Calculated properties

| formula | symmetry | case | theory | remark | result |
|---|---|---|---|---|---|
| CsAlPo2 | C2/c, no. 15 | - | r2SCAN+rVV10 | - | n(Cs 5p) per atom summed over filled states 6.0; cesium 5p band centre (filled states only, valence band top at zero) -8.83 eV; n(Al 3p) per atom summed over filled states 1.8; aluminum 3p band centre (filled states only, valence band top at zero) -4.30 eV; n(Po 6p) per atom summed over filled states 4.6; polonium 6p band centre (filled states only, valence band top at zero) -1.69 eV |
| β-Mg2V2O7 | - | Vac_V, crystallographic site 2i, (x, y, z) = (0.46, 0.15, 0.36) | r2SCAN with HSE06 band edges | - | number of unpaired electrons in the +1 charge state 0.00; number of unpaired electrons in the 0 charge state 1; number of unpaired electrons in the -1 charge state 2; number of unpaired electrons in the -2 charge state 1; number of unpaired electrons in the -5 charge state 0.00 |
| Fe0.75B0.25 glass | - | - | r²SCAN | a learned potential made the glass; this method failed its lab check | vibrational contribution to the thermal conductivity at room temperature 0.92 W/m-K |
| α-CrPO4 | - | - | r2SCAN+U | - | hull distance 0.0 meV atom⁻¹; volumetric mass density 3.43 g/cc |
| wurtzite-derived Zn3MoN4 | - | - | r²SCAN | - | lattice dilation term of the bandgap temperature coefficient at room temperature -0.02 meV/K; lattice expansion contribution to the zero-point renormalization of the band gap -7 meV; thermal expansion contribution to the band gap renormalization at room temperature (including zero-point expansion) -11 meV |
| ScHf2Fe4Si4 | C2/m, no. 12 | - | r²SCAN | - | net magnetization 0.00 Bohr magnetons per atom |
| P4/nmm LaSF(001) on Pnma CsPbBr3(010) | - | - | r2SCAN+rVV10 | - | work of separation (WoS) 0.673 J/m2; shortest nearest-neighbour distance across the interface 2.74 Å; interfacial dipole energy -0.107 eV |
| Rb2Fe2US4 | C2/m, no. 12 | - | r²SCAN | - | size of the spin moment per iron atom with spin-orbit interaction included 3.01 Bohr magnetons; size of the spin moment per uranium atom with spin-orbit interaction included 2.10 Bohr magnetons; total spin magnetization with SOC 4.10 μB per formula unit |
| W2(PO4)3 | P2_1/c, no. 14 | - | r2SCAN+U | - | calculated smallest direct gap 1.59 eV; calculated Eg (with SOC) 1.52 eV |
| CuMnSn2Se5 | Cmc2_1, no. 36 | - | r²SCAN | - | Vzz(Cu) 0.69 ×10²¹ V/m²; asymmetry parameter of the electric field gradient at Cu 0.84; abs(CQ) for Cu 3.66 MHz; highest-frequency Cu NQR line 2.03 MHz; Vzz(Mn) 1.54 ×10²¹ V/m²; asymmetry parameter of the electric field gradient at Mn 0.86 |
| Pt5Cu3P2 | I4/mmm, no. 139 | - | r²SCAN | - | volumetric mass density 14.07 g/cc; energy relative to the most stable decomposition products 134 meV atom⁻¹; E_coh 4.92 eV atom⁻¹; Fermi-level density of states 0.58 per eV per atom |
| TlAsSe2 | R3m, no. 160 | - | r²SCAN | - | wavenumber of the lowest-lying optical phonon at the Brillouin zone centre (negative if imaginary) 34.44 1/cm |
| Ca4As2O(001) on Lu2O3(100) | - | - | r2SCAN+rVV10 with HSE06 band edges | - | VBO (Ca4As2O − Lu2O3) 3.70 eV; CBO (Ca4As2O − Lu2O3) -0.157 eV |
| CsMnAs | P4/nmm | - | r2SCAN+rVV10 | - | hull distance 0.0 meV atom⁻¹; E_coh 3.11 eV atom⁻¹; volumetric mass density 5.16 g/cc |
| GaRuO4 | I4_1md, no. 109 | - | r²SCAN | - | maximum local magnetic moment 1.40 Bohr magnetons; saturation magnetic polarisation Js 0.00 T; energy of the lowest non-ferromagnetic order relative to the ferromagnetic state -149 meV per magnetic atom |
| K7Pd6(Se2)3(BF4)Se6 | R3m, no. 160 | temperature: 300 | Boltzmann equation in r2SCAN | - | ⟨Γ/ω⟩ (phonon BTE, r2SCAN, 300 K) 14.04 % |